Calculated properties

Pt2Sc2O7 (Fd-3m) was studied in r2SCAN meta-GGA, where its cell volume equals 958.3 Å³ and its number of atoms in the cell equals 88.
Within r2SCAN meta-GGA, CaBi2PdO6 (R3, rhombohedral) is found to have a volume of the unit cell (hexagonal axes, 30 atoms) of 421.5 Å³.
columbite-type CaNb2O6 was studied in PET-OMATPES (a learned potential that was trained on r2SCAN), at its own relaxed structure and not DFT's, where its unit cell volume (Z = 4) equals 460.4 Å³.
Within HSE06 hybrid DFT, TiVCu (Cmmm, orthorhombic) is found to have a cell volume (Z = 4) of 167.6 Å³.
Ti2ScN (P63/mmc, hexagonal) was studied in PET-OMat-S (machine-learned potential), where its unit-cell volume (Z = 2) equals 122.1 Å³.
Within r2SCAN meta-GGA, YSi2 (Fddd) is found to have a unit cell volume (24 atoms) of 460.0 Å³.
Within r2SCAN+rVV10, CsAu3P2H2 (P-3m1, trigonal) is found to have a cell volume V (Z = 1) of 198.3 Å³.
Within LAK, AlSiP (Pnma) is found to have a unit cell volume of 250.7 Å³ and a number of formula units Z of 4.
Within rev-vdW-DF2, Ho2CCl2 (R-3m, rhombohedral) is found to have a cell volume (hexagonal axes, 15 atoms) of 318.0 Å³.
NaSrNpCl6 (P-31c) was studied in r2SCAN+U, where its volume of the unit cell (Z = 2) equals 550.3 Å³.
Within r2SCAN+SOC, TiTa2Al4 (I4/mmm) is found to have a cell volume of 237.4 Å³ and a number of formula units Z of 2.
Within DFT (PBEsol), RhNiZn2 (P4/mmm, tetragonal) is found to have a conventional cell volume of 49.54 Å³, a number of formula units Z of 1 and a volume per atom of 12.38 Å³.
K2Na3F5 (I4/mmm, tetragonal) was studied in PET-MAD-S 1.6 (machine-learned potential), where its volume of the unit cell equals 304.5 Å³ and its number of atoms in the cell equals 20.
Within r2SCAN+U, Th2S3-type Ti2O3 is found to have a volume of the conventional unit cell (20 atoms) of 184.8 Å³.
KH3Se2O6 (Pbcn, orthorhombic) was studied in B3LYP, where its unit-cell volume (48 atoms) equals 718.6 Å³.
Within r2SCAN meta-GGA, AmMgH4 (Cmc21, orthorhombic) is found to have a volume of the unit cell (Z = 4) of 271.2 Å³.